Calculated properties

| Crystal | Symmetry | Case | Method | Remark | Result |
|---|---|---|---|---|---|
| full-Heusler Co2FeGa | - | - | DFT-r2SCAN | - | d ln μ/d ln V of the magnetic moment μ 0.58; bulk modulus (K) 201 GPa |
| Fe2TaGe | Fm-3m, #225 | - | DFT-PBEsol | - | average DOS within approximately ±0.2 eV of the Fermi level 0.675 states/eV per atom; mean magnitude of the group velocity on the Fermi surface 1.540 10⁵ m/s; spin polarization near EF 98.12 %; largest atomic spin magnetic moment 0.590 Bohr magnetons |
| Tl5Te2Cl(101) surface | I4/mcm, #140 | terminated by half a plane of Tl, with Te, Tl, Cl, Tl, Te and 3 Tl beneath, from the bulk band edges | r2SCAN+rVV10 | - | E_vac − E_VBM 3.83 eV |
| KNa2As | Fm-3m | on the lattice of KNa2Sb | DFT-r2SCAN | - | calculated band gap 0.63 eV |
| Na3MgIn3I8 | R-3m, #166 | - | r2SCAN+rVV10 | - | V/N 38.3 Å3/atom |
| TaMn2B4 | Immm, #71 | - | DFT-r2SCAN | - | average vibrational frequency of the tantalum atoms 182 cm-1; average vibrational frequency of the manganese atoms 257 cm-1; average vibrational frequency of the boron atoms 615 cm-1 |
| amorphous HfSiMgOx (Hf:Si:Mg = 51:33:16) | - | - | r2SCAN with HSE06's shift | a learned potential made the glass | calculated optical band gap (Tauc) 5.870 eV; RI at 633 nm 1.846 |
| CdSiN2 | I-42d | - | DFT-r2SCAN | - | highest infrared-active longitudinal optical mode frequency 1004 cm-1 |
| YSF(10-10) covered by LaSeF(10-14), coincidence cell 2 | - | - | r2SCAN+rVV10 | - | work of separation 1.04 J m-2; d_min (film–substrate) 2.35 Å; potential step due to the interface dipole -0.799 eV |
| Li3Ba2MgBi4 | P-4m2, #115 | - | r2SCAN+rVV10 | - | E_form -0.86 eV/atom |
| In2GeS | I-42d, #122 | positive charge carriers (holes) | r2SCAN with spin–orbit coupling | The undoped crystal's own electrons and holes change the coefficient by 10 μV/K or more up to 10¹⁹ per cm³ at 600 K and up to 10²⁰ at 900 K, and the second set's often at heavier doping and lower temperature too. Those values, of which some even have their sign reversed, hang on the gap, and on giving electrons and holes the same relaxation time. r2SCAN usually makes a gap too narrow. HSE06 gives these bands a gap of 0.70 eV | thermoelectric power at 900 K and a carrier density of 1e+18 cm⁻³ -142 μV/K; thermoelectric power at 900 K and a carrier density of 1e+19 cm⁻³ 110 μV/K; thermoelectric power at 900 K and a carrier density of 1e+20 cm⁻³ 376 μV/K; thermoelectric power at 900 K and a carrier density of 1e+21 cm⁻³ 195 μV/K |
| B1 yttrium antimonide | - | - | HSE06+D3 | - | second-order elastic constant C33 183 GPa; second-order elastic constant C44 27.6 GPa; second-order elastic constant C66 27.6 GPa |